Simulation summary

| Formula | Symmetry | Functional | Result |
|---|---|---|---|
| Bi₂RuHf₂ | I4/mmm | r2SCAN | cell volume V (10 atoms) 245.2 Å³ |
| Li2ZnCl4 | Fd-3m | PBE+D3 | cell volume V (Z = 8) 1093 Å³ |
| FeLiSi₂O₆ | C2 | r2SCAN+U | cell volume V (20 atoms) 269.4 Å³ |
| NiCo2Pt | P4/mmm | r2SCAN | cell volume V (Z = 1) 48.15 Å³ |
| Ga₅Ru₆P | Immm | r2SCAN | cell volume V 318.1 Å³; number of formula units Z 2 |
| Ga₄Mn₃PdY₂ | P4̄m2 | PET-OMat-S (machine-learned potential) | cell volume V 182.8 Å³; number of formula units Z 1 |
| GeSb₄S₈ | F4̄3m | r2SCAN+rVV10 | cell volume V (52 atoms) 1353 Å³ |
| anatase-type zirconia | - | PBE | cell volume V (Z = 4) 174.9 Å³ |
| HfZrSe2Te2 | P2/m | r2SCAN+D3(BJ) | cell volume V 170.3 Å³; number of formula units Z 1; volume per atom 28.38 Å³ |
| InPd₂La | Fm3̄m | r2SCAN | cell volume V 341.1 Å³; number of atoms in the cell 16; volume per atom 21.32 Å³ |
| SnTiGe₄Si₂O₁₆ | Pmm2 | MACE-MPA-0 (machine-learned potential) | cell volume V (Z = 1) 233.5 Å³ |
| InZnAsSe | R3m | HSE06 | cell volume V (hexagonal axes, Z = 3) 312.8 Å³ |
| silicon ditelluride (SiTe₂) | Ibam | vdW-DF-cx | cell volume V (12 atoms) 385.3 Å³ |
| HgCrSe₂O₈ | C2/m | r2SCAN | cell volume V 343.4 Å³; number of atoms in the cell 24; volume per atom 14.31 Å³ |
| TiHf₂₃N₁₂ | Pmm2 | r2SCAN | cell volume V (Z = 1) 549.0 Å³; volume per atom 15.25 Å³ |
| In4N3P | P-43m | PET-OMAD-S (machine-learned potential) | cell volume V 141.6 Å³; number of formula units Z 1 |
| cubic antiperovskite Sr₃GeO | Pm3̄m | rev-vdW-DF2 | cell volume V 127.8 Å³; number of atoms in the cell 5; volume per atom 25.56 Å³ |
| spinel MgY₂Se₄ | - | PBEsol | cell volume V 1536 Å³; number of formula units Z 8; volume per atom 27.43 Å³ |
| PbHgCu₂Se₂Te₂ | C2 | r2SCAN | cell volume V 452.2 Å³; number of atoms in the cell 16 |
| In₃C | Pm3̄m | r2SCAN | cell volume V (4 atoms) 107.9 Å³ |
| Al₃NiPt₂Hf₃ | P6̄2m | LDA | cell volume V 144.3 Å³; number of atoms in the cell 9 |
| BaBiO3 | Pm-3m | r2SCAN+rVV10 | cell volume V (Z = 1) 82.55 Å³ |
| AlIn₁₅Ir₃₂B₃₂ | C2/m | r2SCAN | cell volume V 2006 Å³; number of formula units Z 2 |
| CuLa₃ | Cmcm | r2SCAN | cell volume V 490.0 Å³; number of formula units Z 4 |